crystal	system	theory	absolute Seebeck coefficient S(T = 600 K) at doping level N = 1e+18 cm⁻³ [μV K⁻¹]	absolute Seebeck coefficient S(T = 600 K) at doping level N = 1e+19 cm⁻³ [μV K⁻¹]	absolute Seebeck coefficient S(T = 600 K) at doping level N = 1e+20 cm⁻³ [μV K⁻¹]	absolute Seebeck coefficient S(T = 600 K) at doping level N = 1e+21 cm⁻³ [μV K⁻¹]
scheelite-type sodium pertechnetate	holes	HSE06 with spin–orbit coupling	845	647	449	255